{"formula": "LuBeF5", "sg": "P4/n", "xc": "HSE06, on the structure from r2SCAN, of the electrons alone, at long wavelengths", "HSE06 refractive index": 1.405, "Δn (HSE06)": 0.005}
{"formula": "T2-MgAl2C2", "sg": "P-3m1", "xc": "HSE06, on the structure from HSE06, of the electrons alone", "HSE06 refractive index": 2.668, "Δn (HSE06)": 0.174}
{"formula": "RbB2F7", "sg": "P1", "xc": "HSE06, on the structure from r2SCAN, of the electrons alone", "HSE06 refractive index": 1.311, "Δn (HSE06)": 0.012}
{"formula": "MgBF5", "sg": "C2/c", "xc": "HSE06, on the structure from r2SCAN+rVV10, of the electrons alone, at long wavelengths", "HSE06 refractive index": 1.344, "Δn (HSE06)": 0.007}